Compound & Space group & Theory & Remark & Result \\
\hline
Sr$_7$Mn$_4$O$_{13}$ & P2$_1$/c & r2SCAN+U & - & 46 component of the elastic stiffness tensor in Voigt notation 2.5 GPa \\
Y$_2$CrC$_2$ & C2/m & r²SCAN & - & 44 component of the elastic stiffness tensor in Voigt notation 53.0 GPa; 55 component of the elastic stiffness tensor in Voigt notation 68.4 GPa; 66 component of the elastic stiffness tensor in Voigt notation 59.5 GPa; 15 component of the elastic stiffness tensor in Voigt notation 5.2 GPa; 25 component of the elastic stiffness tensor in Voigt notation -8.8 GPa; 35 component of the elastic stiffness tensor in Voigt notation 17.9 GPa \\
BaLaAuTeS$_2$ & Cmcm & r2SCAN+rVV10 & elastically unstable & 44 component of the elastic stiffness tensor in Voigt notation -18.6 GPa; 55 component of the elastic stiffness tensor in Voigt notation 21.9 GPa; 66 component of the elastic stiffness tensor in Voigt notation 31.4 GPa \\
Ba$_3$Si$_5$ & Cmcm & r²SCAN & - & 44 component of the elastic stiffness tensor in Voigt notation 25.1 GPa; 55 component of the elastic stiffness tensor in Voigt notation 30.5 GPa; 66 component of the elastic stiffness tensor in Voigt notation 23.3 GPa \\
ScCu$_2$Al$_3$ & P6/mmm & r²SCAN & - & 11 component of the elastic stiffness tensor in Voigt notation 206 GPa; 12 component of the elastic stiffness tensor in Voigt notation 50.6 GPa; 13 component of the elastic stiffness tensor in Voigt notation 63.7 GPa; 33 component of the elastic stiffness tensor in Voigt notation 241 GPa; 44 component of the elastic stiffness tensor in Voigt notation 86.2 GPa \\
BaBi$_2$O$_6$ & Fddd & r²SCAN & elastically unstable & 44 component of the elastic stiffness tensor in Voigt notation 44.3 GPa; 55 component of the elastic stiffness tensor in Voigt notation -6.6 GPa; 66 component of the elastic stiffness tensor in Voigt notation 28.9 GPa \\
Mg$_3$Ga$_2$S$_6$ & R3 & r²SCAN & - & 11 component of the elastic stiffness tensor in Voigt notation 66.8 GPa; 12 component of the elastic stiffness tensor in Voigt notation 28.4 GPa; 13 component of the elastic stiffness tensor in Voigt notation 26.7 GPa; 33 component of the elastic stiffness tensor in Voigt notation 85.6 GPa; 44 component of the elastic stiffness tensor in Voigt notation 19.1 GPa; 14 component of the elastic stiffness tensor in Voigt notation -0.3 GPa \\
RhInSn$_3$ & C2/m & r²SCAN & - & 11 component of the elastic stiffness tensor in Voigt notation 118 GPa; 12 component of the elastic stiffness tensor in Voigt notation 50.3 GPa; 13 component of the elastic stiffness tensor in Voigt notation 65.5 GPa; 22 component of the elastic stiffness tensor in Voigt notation 140 GPa; 23 component of the elastic stiffness tensor in Voigt notation 41.5 GPa; 33 component of the elastic stiffness tensor in Voigt notation 130 GPa \\
Mn$_4$AuS$_8$ & F-43m & r²SCAN & - & 11 component of the elastic stiffness tensor in Voigt notation 88.2 GPa; 12 component of the elastic stiffness tensor in Voigt notation 54.8 GPa; 44 component of the elastic stiffness tensor in Voigt notation 34.0 GPa \\
C9H16B9NO & P-1 & r2SCAN+rVV10 & - & 24 component of the elastic stiffness tensor in Voigt notation 0.5 GPa; 25 component of the elastic stiffness tensor in Voigt notation -0.8 GPa; 26 component of the elastic stiffness tensor in Voigt notation 0.9 GPa; 34 component of the elastic stiffness tensor in Voigt notation -0.5 GPa; 35 component of the elastic stiffness tensor in Voigt notation -4.8 GPa; 36 component of the elastic stiffness tensor in Voigt notation -1.3 GPa \\
La$_3$GaSn$_6$ & Cmmm & r²SCAN & - & 44 component of the elastic stiffness tensor in Voigt notation 30.1 GPa; 55 component of the elastic stiffness tensor in Voigt notation 43.2 GPa; 66 component of the elastic stiffness tensor in Voigt notation 33.4 GPa \\
Ti$_5$FeSb$_2$ & I4/mcm & r²SCAN & - & 11 component of the elastic stiffness tensor in Voigt notation 232 GPa; 12 component of the elastic stiffness tensor in Voigt notation 86.5 GPa; 13 component of the elastic stiffness tensor in Voigt notation 68.0 GPa; 33 component of the elastic stiffness tensor in Voigt notation 200 GPa; 44 component of the elastic stiffness tensor in Voigt notation 40.2 GPa; 66 component of the elastic stiffness tensor in Voigt notation 91.2 GPa \\
Tl2MgSnSe4 & I-42m & r2SCAN+rVV10 & - & 11 component of the elastic stiffness tensor in Voigt notation 49.6 GPa; 12 component of the elastic stiffness tensor in Voigt notation 18.3 GPa; 13 component of the elastic stiffness tensor in Voigt notation 17.8 GPa; 33 component of the elastic stiffness tensor in Voigt notation 80.9 GPa; 44 component of the elastic stiffness tensor in Voigt notation 13.8 GPa; 66 component of the elastic stiffness tensor in Voigt notation 12.4 GPa \\
Ca$_3$Ag$_2$Zn & Cmmm & r²SCAN & - & 11 component of the elastic stiffness tensor in Voigt notation 59.4 GPa; 12 component of the elastic stiffness tensor in Voigt notation 29.6 GPa; 13 component of the elastic stiffness tensor in Voigt notation 29.9 GPa; 22 component of the elastic stiffness tensor in Voigt notation 59.3 GPa; 23 component of the elastic stiffness tensor in Voigt notation 29.9 GPa; 33 component of the elastic stiffness tensor in Voigt notation 57.1 GPa \\
Y$_{11}$Ni$_4$In$_9$ & Cmmm & r²SCAN & - & 11 component of the elastic stiffness tensor in Voigt notation 124 GPa; 12 component of the elastic stiffness tensor in Voigt notation 39.7 GPa; 13 component of the elastic stiffness tensor in Voigt notation 52.5 GPa; 22 component of the elastic stiffness tensor in Voigt notation 120 GPa; 23 component of the elastic stiffness tensor in Voigt notation 54.6 GPa; 33 component of the elastic stiffness tensor in Voigt notation 95.8 GPa \\
In(TeO3)Cl & P21/c & r2SCAN+rVV10 & - & 11 component of the elastic stiffness tensor in Voigt notation 59.3 GPa; 12 component of the elastic stiffness tensor in Voigt notation 6.4 GPa; 13 component of the elastic stiffness tensor in Voigt notation 28.4 GPa; 22 component of the elastic stiffness tensor in Voigt notation 144 GPa; 23 component of the elastic stiffness tensor in Voigt notation 22.8 GPa; 33 component of the elastic stiffness tensor in Voigt notation 141 GPa \\
CsKVS$_3$ & C2/m & r2SCAN+rVV10 & - & 11 component of the elastic stiffness tensor in Voigt notation 42.4 GPa; 12 component of the elastic stiffness tensor in Voigt notation 8.7 GPa; 13 component of the elastic stiffness tensor in Voigt notation 15.5 GPa; 22 component of the elastic stiffness tensor in Voigt notation 44.0 GPa; 23 component of the elastic stiffness tensor in Voigt notation 8.7 GPa; 33 component of the elastic stiffness tensor in Voigt notation 47.4 GPa \\
BaAu$_2$BiSb & P2$_1$/m & r2SCAN+rVV10 & - & 46 component of the elastic stiffness tensor in Voigt notation 0.6 GPa \\
ZrCuGaAl & Pmmm & r²SCAN & - & 11 component of the elastic stiffness tensor in Voigt notation 215 GPa; 12 component of the elastic stiffness tensor in Voigt notation 83.8 GPa; 13 component of the elastic stiffness tensor in Voigt notation 69.9 GPa; 22 component of the elastic stiffness tensor in Voigt notation 203 GPa; 23 component of the elastic stiffness tensor in Voigt notation 84.8 GPa; 33 component of the elastic stiffness tensor in Voigt notation 197 GPa \\
ScGa7N8 & Cm & r²SCAN & - & 46 component of the elastic stiffness tensor in Voigt notation 2.1 GPa \\
RuAsTe & P2$_1$/c & r²SCAN & - & 44 component of the elastic stiffness tensor in Voigt notation 83.8 GPa; 55 component of the elastic stiffness tensor in Voigt notation 72.9 GPa; 66 component of the elastic stiffness tensor in Voigt notation 94.8 GPa; 15 component of the elastic stiffness tensor in Voigt notation 9.5 GPa; 25 component of the elastic stiffness tensor in Voigt notation -13.2 GPa; 35 component of the elastic stiffness tensor in Voigt notation -27.7 GPa \\
Na3ErCl6 & P21/c & r2SCAN+rVV10 & - & 46 component of the elastic stiffness tensor in Voigt notation -0.2 GPa \\
Ag$_2$InGaTe$_2$Se$_2$ & C2 & r2SCAN+rVV10 & - & 46 component of the elastic stiffness tensor in Voigt notation 0.0 GPa \\
Pd$_8$AuIn$_2$ & C2/m & r²SCAN & - & 11 component of the elastic stiffness tensor in Voigt notation 231 GPa; 12 component of the elastic stiffness tensor in Voigt notation 135 GPa; 13 component of the elastic stiffness tensor in Voigt notation 106 GPa; 22 component of the elastic stiffness tensor in Voigt notation 204 GPa; 23 component of the elastic stiffness tensor in Voigt notation 136 GPa; 33 component of the elastic stiffness tensor in Voigt notation 241 GPa \\
FePd$_6$Au & P4/mmm & r²SCAN & - & 11 component of the elastic stiffness tensor in Voigt notation 223 GPa; 12 component of the elastic stiffness tensor in Voigt notation 163 GPa; 13 component of the elastic stiffness tensor in Voigt notation 155 GPa; 33 component of the elastic stiffness tensor in Voigt notation 228 GPa; 44 component of the elastic stiffness tensor in Voigt notation 76.3 GPa; 66 component of the elastic stiffness tensor in Voigt notation 85.8 GPa \\
Mg$_5$MnO$_6$ & C2/m & r2SCAN+U & - & 11 component of the elastic stiffness tensor in Voigt notation 335 GPa; 12 component of the elastic stiffness tensor in Voigt notation 87.8 GPa; 13 component of the elastic stiffness tensor in Voigt notation 72.9 GPa; 22 component of the elastic stiffness tensor in Voigt notation 336 GPa; 23 component of the elastic stiffness tensor in Voigt notation 72.2 GPa; 33 component of the elastic stiffness tensor in Voigt notation 350 GPa \\
CrCl$_3$·6H$_2$O & C2/c & r2SCAN+U+rVV10 & - & 44 component of the elastic stiffness tensor in Voigt notation 7.0 GPa; 55 component of the elastic stiffness tensor in Voigt notation 11.1 GPa; 66 component of the elastic stiffness tensor in Voigt notation 9.0 GPa; 15 component of the elastic stiffness tensor in Voigt notation 0.0 GPa; 25 component of the elastic stiffness tensor in Voigt notation -3.1 GPa; 35 component of the elastic stiffness tensor in Voigt notation 1.0 GPa \\
Ag$_2$InSnS$_4$ & Pmn2$_1$ & r2SCAN+rVV10 & - & 11 component of the elastic stiffness tensor in Voigt notation 97.9 GPa; 12 component of the elastic stiffness tensor in Voigt notation 53.0 GPa; 13 component of the elastic stiffness tensor in Voigt notation 50.0 GPa; 22 component of the elastic stiffness tensor in Voigt notation 57.8 GPa; 23 component of the elastic stiffness tensor in Voigt notation 32.1 GPa; 33 component of the elastic stiffness tensor in Voigt notation 73.3 GPa \\
YScCS & R3m & r²SCAN & - & 11 component of the elastic stiffness tensor in Voigt notation 229 GPa; 12 component of the elastic stiffness tensor in Voigt notation 71.2 GPa; 13 component of the elastic stiffness tensor in Voigt notation 61.0 GPa; 33 component of the elastic stiffness tensor in Voigt notation 232 GPa; 44 component of the elastic stiffness tensor in Voigt notation 88.4 GPa; 14 component of the elastic stiffness tensor in Voigt notation 8.9 GPa \\
CuHg$_2$InSe$_4$ & Cm & r2SCAN+rVV10 & - & 44 component of the elastic stiffness tensor in Voigt notation 14.3 GPa; 55 component of the elastic stiffness tensor in Voigt notation 20.9 GPa; 66 component of the elastic stiffness tensor in Voigt notation 13.5 GPa; 15 component of the elastic stiffness tensor in Voigt notation 8.4 GPa; 25 component of the elastic stiffness tensor in Voigt notation -2.1 GPa; 35 component of the elastic stiffness tensor in Voigt notation 0.0 GPa \\
Na3SbSe3 & P213 & r2SCAN+rVV10 & - & 11 component of the elastic stiffness tensor in Voigt notation 40.9 GPa; 12 component of the elastic stiffness tensor in Voigt notation 15.0 GPa; 44 component of the elastic stiffness tensor in Voigt notation 13.2 GPa \\
ordered TaTe$_{1.5}$Se$_{0.5}$ & P-6m2 & r2SCAN+rVV10 & - & 11 component of the elastic stiffness tensor in Voigt notation 126 GPa; 12 component of the elastic stiffness tensor in Voigt notation 34.5 GPa; 13 component of the elastic stiffness tensor in Voigt notation 9.6 GPa; 33 component of the elastic stiffness tensor in Voigt notation 46.3 GPa; 44 component of the elastic stiffness tensor in Voigt notation 12.1 GPa \\